Computed values

According to r2SCAN, Au2Ga2Sb (P-3m1) has a total spin moment of 0.00 μB/formula unit.